Calculated properties

crystal; space group; theory; result
YPd₂CuAl₄; R-3m; DFT-r2SCAN; DOS at the Fermi level 0.33 per eV per atom
K₃NaNp₂Te₆; C2/m; r2SCAN+rVV10; formation energy per atom -1.25 eV per atom